crystal; symmetry; system; method; result; experiment
orthorhombic Y5Co2Te2; Cmcm; -; r²SCAN+rVV10; "formation energy relative to the convex hull 0.0 meV/atom; cohesive energy 4.87 eV per atom; DOS at EF 0.65 per eV per atom; γ_band 13.86 mJ/(mol K²); ρ 6.06 g/cm^3; heat of formation with spin-orbit effects included -0.785 eV per atom"; -
MnPd4Bi; C2/m; -; r2SCAN meta-GGA; "formation energy relative to the convex hull 71 meV/atom; cohesive energy 3.94 eV per atom; DOS at EF 0.49 per eV per atom; γ_band 6.84 mJ/(mol K²); ρ 11.52 g/cm^3; heat of formation with spin-orbit effects included -0.252 eV per atom"; -
Sr2PtSi2; C2/m; -; r2SCAN meta-GGA; "formation energy relative to the convex hull 132 meV/atom; cohesive energy 4.47 eV per atom; DOS at EF 0.48 per eV per atom; γ_band 5.60 mJ/(mol K²); ρ 5.81 g/cm^3; heat of formation with spin-orbit effects included -0.739 eV per atom"; -
hexagonal Zr2Fe3Si; P63/mmc; double counting: fixed, bands: pbesol, kelvin: 600; PBEsol+DMFT at 600 K with a fixed double counting; "minimum of the magnetic-ion character at the VBM and at the CBM (DMFT, 0 if gapless or if the gap is set by a wide band) 0.00 %; electronic heat capacity coefficient by DMFT 96.0 mJ/(mol K²)"; -
orthorhombic PdTeSe; Pmn21; -; PBEsol+DMFT; γ 3.183 mJ/(mol K²); -
orthorhombic La2NiRh2Si3; Amm2; -; r2SCAN meta-GGA; "formation energy relative to the convex hull 3 meV/atom; cohesive energy 5.68 eV per atom; DOS at EF 0.45 per eV per atom; γ_band 8.56 mJ/(mol K²); ρ 7.04 g/cm^3"; -
monoclinic La2IrSn2; C2/m; -; r2SCAN meta-GGA; "formation energy relative to the convex hull 19 meV/atom; cohesive energy 5.18 eV per atom; DOS at EF 0.70 per eV per atom; γ_band 8.30 mJ/(mol K²); ρ 8.61 g/cm^3; heat of formation with spin-orbit effects included -0.880 eV per atom"; -
cubic Fr2InAmI6; Fm-3m; -; r²SCAN+rVV10; "formation energy relative to the convex hull 39 meV/atom; DOS at EF 0.42 per eV per atom; γ_band 10.0 mJ/(mol K²); ρ 5.38 g/cm^3; heat of formation with spin-orbit effects included -1.330 eV per atom"; -
tetragonal NbVRh2; P4/mmm; -; r2SCAN meta-GGA; "formation energy relative to the convex hull 23 meV/atom; cohesive energy 5.94 eV per atom; DOS at EF 0.76 per eV per atom; γ_band 7.12 mJ/(mol K²); ρ 9.86 g/cm^3"; -
B2 caesium bromide (CsBr); -; -; r²SCAN+rVV10; "vibrational contribution to the entropy at 50 K 27.8 J/(mol K); vibrational contribution to the entropy at 100 K 57.2 J/(mol K); vibrational contribution to the entropy at 200 K 90.2 J/(mol K); vibrational contribution to the entropy at 298 K 109.8 J/(mol K); vibrational contribution to the entropy at 600 K 144.6 J/(mol K); vibrational contribution to the entropy at 1000 K 170.0 J/(mol K)"; standard entropy 113 J/(mol K) (298 K)
tetragonal Zn2GaTe4; I-42m; -; r²SCAN+rVV10; "formation energy relative to the convex hull 90 meV/atom; cohesive energy 2.71 eV per atom; DOS at EF 0.54 per eV per atom; γ_band 8.89 mJ/(mol K²); ρ 5.77 g/cm^3; heat of formation with spin-orbit effects included -0.363 eV per atom"; -
Zn3(AsO4)2; P21/c; -; r2SCAN meta-GGA; "CV at 50 K 49 J/(mol K); CV at 100 K 116 J/(mol K); CV at 200 K 196 J/(mol K); CV at 298 K 242 J/(mol K); CV at 600 K 295 J/(mol K); CV at 1000 K 313 J/(mol K)"; -
RbBrO4; Pnma; -; r2SCAN meta-GGA; "CV at 50 K 51.0 J/(mol K); CV at 100 K 73.2 J/(mol K); CV at 200 K 98.4 J/(mol K); CV at 298 K 114.6 J/(mol K); CV at 600 K 136.8 J/(mol K); CV at 1000 K 144.6 J/(mol K)"; -
orthorhombic Sr3Pd3Ga2; Pnma; -; r2SCAN meta-GGA; "formation energy relative to the convex hull 0.0 meV/atom; cohesive energy 3.64 eV per atom; DOS at EF 0.34 per eV per atom; γ_band 6.40 mJ/(mol K²); ρ 6.12 g/cm^3"; -
Ni3AuSn2Sb; P1; -; PBEsol+DMFT; γ 9.520 mJ/(mol K²); -
orthorhombic Hf2NiSi3; Fmmm; -; PBEsol+DMFT; γ 2.280 mJ/(mol K²); -